Calculated properties

According to r2SCAN+SOC, electrons as charge carriers in ordered Mg0.75Zn0.25O in Pm-3m, cubic has a Seebeck coefficient S at T = 600 K and doping concentration 1e+18 cm⁻³ of -430 μV K⁻¹, a Seebeck coefficient S at T = 600 K and doping concentration 1e+19 cm⁻³ of -238 μV K⁻¹ and a Seebeck coefficient S at T = 600 K and doping concentration 1e+20 cm⁻³ of -84 μV K⁻¹. At the r2SCAN level, Y2FeNiSi4 in Amm2, orthorhombic shows an E_f of -0.70 eV per atom. At the AMSET without the carriers' screening of phonons (r2SCAN's bands fitted to HSE06's, with spin-orbit coupling) level, rucklidgeite (PbBi2Te4) in R-3m, rhombohedral shows a Seebeck coefficient calculated with AMSET at 600 K and an electron concentration of 10¹⁹ cm⁻³ of -191 μV K⁻¹, an intrinsic electron–polar-phonon scattering rate at 600 K of 71.5 per ps, a ratio of POP to total scattering rate for electrons in the pristine crystal at T = 600 K of 90 % and an electron conductivity σn at 600 K (10¹⁹ electrons/cm³, AMSET) of 217 S/cm. At the r2SCAN level, the (011) surface plane of Y5Pd4Si6 in Immm, orthorhombic (top layer Pd, then Si and, on the other side, top layer YSi, then Y) shows an average surface energy of the two slab faces of 1.43 J/m2 and a mean tensile surface stress averaged over in-plane directions of 0.5 N/m. According to r2SCAN, HfZrVN2 in R3m, rhombohedral (constrained to the HfZrNbN2 lattice) has a ρλ along the c-axis of 9.038 10⁻¹⁶ Ω m². At the vdW-DF2 level, Au2ZnSiS4 in I-42m, tetragonal shows a minimum optical phonon frequency ω_min at the Γ point (imaginary modes negative) of -69.03 cm^-1. At the PBEsol+DMFT level, RuZn7 in Fm-3m shows a maximum long-time d-shell magnetic moment in the paramagnetic phase of 0.129 μ_B, a max. d-shell μ_inst of 1.339 μ_B and a quasi-particle mass in units of the bare band mass of 1.091. According to r2SCAN, ordered ScPtIn0.5Al1.5 in Cm, monoclinic (remark: metallic, and in good metals electrons carry most of the heat) has a Pugh ratio (K/G) of 2.07, a longitudinal speed of sound of 5.03 km s⁻¹, a speed of sound (transverse waves) of 2.73 km s⁻¹, a Debye velocity of 3.04 km s⁻¹, a TD of 346 K and a κph,min of 0.85 W/m-K. At the r2SCAN+rVV10 level, the rutile-type SnO2(101)–Ni(001) interface (remark: this method failed a lab check: a work of adhesion's change between two substrates) shows an interface separation energy of 2.49 J/m2, a Wad (capped at 2γ_metal) of 2.49 J/m2 and an angle of contact of 98 degrees. According to DD-r2SCANH with spin-orbit coupling, SrZnSnSe4 in Ama2 has a DD-r2SCANH minimum direct gap minus fundamental gap of 0.03 eV. At the r2SCAN+SOC level, HgInSeCl in P3m1, trigonal shows a spin-splitting energy ΔE (VB) of 8 meV, a conduction-band spin splitting of 8 meV and a CB spin-splitting coefficient α of 0.38 eV Å. At the r2SCAN level, ordered BaPdTe0.25Se0.75 in Imm2, orthorhombic shows a volume of 26.6 A^3/atom. According to r2SCAN, AmTi2O6 in C2/m, monoclinic has an electron m* (∥ a) of 3.3 m_e, an electron effective mass along [010] of 10 m_e and a conduction-band effective mass normal to the (001) plane of 16 m_e. At the r2SCAN level, PuTc4As2 in Cmmm, orthorhombic shows a volume of 17.0 A^3/atom. At the r2SCAN level, crystalline MoTa deposited on a-Al2O3, interfacial oxygen 2 nm⁻² (remark: a learned potential made the glass) shows a work function of the separated electrode of 4.776 eV and an unrelaxed work of separation of 2.287 J/m2. At the r2SCAN level, SrMg5Pd in Cmcm shows a G of 22 GPa and a Young's modulus of elasticity of 56 GPa. According to r2SCAN with HSE06 band edges, Li on Cu's site in Cu2O in Pn-3m (in the growth that favours it most) has a formation energy in the 0 charge state with the Fermi level at the valence band maximum of 0.32 eV. According to HSE06, LaBi2O4Se in P4/mmm has a calculated single-spin-channel band gap of 2.04 eV. At the r2SCAN level, TiV4W3 in P4/mmm, tetragonal shows a main component Vzz of the EFG tensor at Ti of 0.15 ×10²¹ V/m², an EFG asymmetry (Ti) of 0.00, a size of the Ti NMR quadrupolar coupling CQ of 0.924 MHz, a highest Ti NQR frequency of 0.198 MHz, a main component Vzz of the EFG tensor at V of -1.74 ×10²¹ V/m² and an EFG asymmetry (V) of 0.98. According to r2SCAN, ZrTaNi in Fmmm, orthorhombic has an average net Bader charge per Zr atom of 1.09 e, an average net Bader charge per Ta atom of 0.20 e and an average net Bader charge per Ni atom of -1.29 e. According to r2SCAN+U and HSE06, Mg2VO3 in Immm, orthorhombic has a wavenumber ν̃ of the most intense IR line of 446 cm^-1, an IR intensity of the most intense mode of 986 km/mol, an IR intensity summed over all modes of 3459 km/mol and a highest polar longitudinal optical phonon frequency of 702 cm^-1. According to r2SCAN+SOC, neutral interstitial He in Ta13Mo3 in Amm2, orthorhombic (32-site supercell) has a N(E) within ~0.4 eV of EF of 0.993 states/eV per atom. According to r2SCAN, InGa5PSb5 in P3m1, trigonal has a minimum optical phonon frequency ω_min at the Γ point (imaginary modes negative) of 28.08 cm^-1, a mean κ_lat (T = 300 K) of 9.721 W/m-K, a κph(300 K) perpendicular to the c axis of 11.33 W/m-K and an isotropic average of the lattice thermal conductivity tensor at room temperature in the absence of isotopic disorder of 9.853 W/m-K. At the r2SCAN+SOC level, p-type transport in Sc3AlO6 in R-3, rhombohedral shows a (PF/τ)_max (300 K) of 21 ×10¹⁰ W/(m K² s), a (PF/τ)_max (600 K) of 27 ×10¹⁰ W/(m K² s) and a (PF/τ)_max (900 K) of 29 ×10¹⁰ W/(m K² s).